crystal & symmetry & case & functional & result \\
\hline
ordered Rb$_{0.25}$K$_{0.75}$I & No. 13 & - & r2SCAN+rVV10 & E_above_hull 2 meV/atom; cohesive energy E$_c$ 2.87 eV atom⁻¹; density 3.32 g cm⁻³; SOC-corrected formation energy -1.682 eV atom⁻¹ \\
KRbCdCl$_2$Br$_2$ & #63 & - & HSEsol & calculated energy gap 3.93 eV \\
TiNiAl$_6$ & #12 & at 5 GPa & LDA & density of states within about 0.2 eV of the Fermi energy 0.413 states/eV per atom \\
K$_2$CdZnF$_6$ & #225 & - & r2SCAN shifted to the HSE06 gap & photon energy at which the direct absorption coefficient reaches 10 μm⁻¹ 7.75 eV; 589 nm absorption coefficient due to k-conserving transitions 0.00 per μm; ideal solar cell efficiency η (thickness L = 0.5 μm, direct absorption) 0.0 % \\